DFT results

SnIn5Mg2Ni4 (space group P-42m)
functional: PBEsol+DMFT
linear specific heat coefficient γ: 13.40 mJ/(mol K²)

V2TiN (space group P4/nmm)
functional: PBEsol+DMFT
linear specific heat coefficient γ: 8.752 mJ/(mol K²)

Ni2As (space group Fm-3m), (1 1 1) surface, 9.3 Å film
functional: PBEsol+DMFT
linear specific heat coefficient γ: 7.317 mJ/(mol K²)

Mo6As5P (space group P-62m)
functional: PBEsol+DMFT
linear specific heat coefficient γ: 14.58 mJ/(mol K²)

SnTiS2Te2 (space group P3m1)
functional: PBEsol+DMFT
linear specific heat coefficient γ: 3.780 mJ/(mol K²)

Rh7Zn (space group Fm-3m)
functional: PBEsol+DMFT
linear specific heat coefficient γ: 22.856 mJ/(mol K²)

AuFeY2 (space group P4/mmm), +0.75% biaxial strain in the (001) plane
functional: PBEsol+DMFT
linear specific heat coefficient γ: 14.056 mJ/(mol K²)

NbTa2Si2 (space group P4/mbm)
functional: PBEsol+DMFT
linear specific heat coefficient γ: 8.095 mJ/(mol K²)

ZnNiBe6 (space group R-3m), (11-20) surface, 7.3 Å film
functional: PBEsol+DMFT
linear specific heat coefficient γ: 5.640 mJ/(mol K²)

Ag5Pt2Ni (space group Cmmm)
functional: PBEsol+DMFT
linear specific heat coefficient γ: 12.568 mJ/(mol K²)

Ir4Ni3 (space group I4/mmm)
functional: PBEsol+DMFT
linear specific heat coefficient γ: 26.782 mJ/(mol K²)

InNiPdY (space group F-43m), (1 1 0) surface, 9.3 Å film
functional: PBEsol+DMFT
linear specific heat coefficient γ: 7.628 mJ/(mol K²)

TaV (space group Pm-3m), 1 + 1 superlattice
functional: PBEsol+DMFT
linear specific heat coefficient γ: 10.264 mJ/(mol K²)

Au5Ti (space group Cmmm), at 10 GPa
functional: PBEsol+DMFT
linear specific heat coefficient γ: 20.346 mJ/(mol K²)

Co3CrTa2 (space group R-3m)
functional: PBEsol+DMFT
linear specific heat coefficient γ: 22.440 mJ/(mol K²)

In4NiCuAg2 (space group P-6m2), 1 + 1 superlattice
functional: PBEsol+DMFT
linear specific heat coefficient γ: 9.576 mJ/(mol K²)

Co3IrNi4 (space group P4/mmm)
functional: PBEsol+DMFT
linear specific heat coefficient γ: 156.40 mJ/(mol K²)

CaMo2O5 (space group P21/m)
functional: PBEsol+DMFT
linear specific heat coefficient γ: 11.408 mJ/(mol K²)

Zr2VN2 (space group C2/m)
functional: PBEsol+DMFT
linear specific heat coefficient γ: 5.895 mJ/(mol K²)

VHf2Nb3GeSi2 (space group Amm2)
functional: PBEsol+DMFT
linear specific heat coefficient γ: 15.903 mJ/(mol K²)

NiFe2W (space group P4/mmm), +1.6% biaxial strain in the (001) plane, other dimensions held
functional: PBEsol+DMFT
linear specific heat coefficient γ: 17.456 mJ/(mol K²)

Co2Ta (space group Fd-3m)
functional: PBEsol+DMFT
linear specific heat coefficient γ: 17.412 mJ/(mol K²)

Fe3Al5 (space group P4/mmm), (110) surface, 4.1 Å film
functional: PBEsol+DMFT
linear specific heat coefficient γ: 108.24 mJ/(mol K²)

MoSi5C6 (space group P3m1)
functional: PBEsol+DMFT
linear specific heat coefficient γ: 4.08 mJ/(mol K²)